{"formula": "potassium sodium antimonide KNa2Sb", "sg": "Fm-3m", "xc": "DFT (PBEsol)", "wavenumber of the lowest-lying optical phonon at the Brillouin zone centre (negative if imaginary) [cm⁻¹]": 91.46, "average lattice thermal conductivity at 300 K [W/(m K)]": 1.189, "average κ_L at 300 K (isotopically pure) [W/(m K)]": 1.191}